| compound | space group | theory | result |
|---|---|---|---|
| Nb2Pd | P4/nmm | PET-OMAD-S (machine-learned potential) | unit-cell volume 99.69 Å³; number of atoms in the cell 6 |
| YScIrZn | F-43m | r²SCAN | conventional cell volume (16 atoms) 306.9 Å³ |
| Bi$_2$Te$_3$ (bismuth telluride) | Fdd2 | GGA-PBEsol | volume of the conventional unit cell 1370 Å³; number of formula units Z 8 |
| W$_3$Al | Immm | r²SCAN | cell volume (Z = 2) 124.7 Å³ |